Computed values

We ran DFT (r2SCAN) on Os3As2P4 (Pnnm) and found that its volumetric mass density is 10.04 g/cm^3, its decomposition energy ΔE_d (compound minus competing phases) is 7 meV atom⁻¹ and its E_coh per atom is 5.34 eV per atom.
We ran r2SCAN+U on CaMnTc2O6 (R3) and found that its volumetric mass density is 5.62 g/cm^3 and its decomposition energy ΔE_d (compound minus competing phases) is 32 meV atom⁻¹.
We ran DFT (PBEsol) on BaPt2Cd2 (I4/mmm) and found that its volumetric mass density is 10.84 g/cm^3 and its total density of states (TDOS) at E_F is 0.43 per eV per atom.
We ran r2SCAN+rVV10 on ordered PdI0.5Br0.5Cl (Pc) and found that its volumetric mass density is 5.38 g/cm^3 and its decomposition energy ΔE_d (compound minus competing phases) is 25 meV atom⁻¹.
We ran DFT (PBEsol) on TiNbGe (P3m1) and found that its volumetric mass density is 6.966 g/cm^3, its mean nearest-neighbor separation is 2.724 Å, its a-axis lattice constant is 3.029 Å, its cell length c is 6.404 Å and its ⟨d⟩ from the Ge site to its 6 NNs is 2.727 Å.
We ran DFT (r2SCAN) on UCu2P2 (P-3m1) and found that its volumetric mass density is 8.40 g/cm^3, its decomposition energy ΔE_d (compound minus competing phases) is -88 meV atom⁻¹ and its total density of states (TDOS) at E_F is 0.28 per eV per atom.
We ran DFT (r2SCAN) on LiCaCu2P2 (P-3m1) and found that its volumetric mass density is 4.26 g/cm^3, its E_coh per atom is 3.77 eV per atom and its total density of states (TDOS) at E_F is 0.428 per eV per atom.
When Zr6PdBi2 (P-62m) is calculated with DFT (r2SCAN), the volumetric mass density is 8.69 g/cm^3, the decomposition energy ΔE_d (compound minus competing phases) is -30 meV atom⁻¹, the E_coh per atom is 5.23 eV per atom and the total density of states (TDOS) at E_F is 0.65 per eV per atom.